Computed values

| Formula | Symmetry | Method | Volume of the unit cell [Å³] | Number of formula units Z | Volume per atom [Å³] |
|---|---|---|---|---|---|
| SrAgLaIn | P4mm | SCAN+rVV10 | 119.0 | 1 | 29.75 |